First-principles data

tetragonal ordered In$_{0.625}$Ga$_{0.375}$N in P-4, neutral missing Ga atom by DFT (r2SCAN) (remark: unsure) → total magnetic moment difference (cell with one vacancy minus perfect cell) 0.00 μ_B
rhombohedral Bi$_2$Se$_3$ in R-3m, neutral missing Se atom by r2SCAN+rVV10 → total magnetic moment difference (cell with one vacancy minus perfect cell) 0.00 μ_B
tetragonal CrFeTeO$_6$ in P-42$_1$m, neutral missing Cr atom by r2SCAN+U → total magnetic moment difference (cell with one vacancy minus perfect cell) 0.00 μ_B
La3ThV4O12 in Pm, neutral O vacancy by DFT (r2SCAN) → total magnetic moment difference (cell with one vacancy minus perfect cell) 0.00 μ_B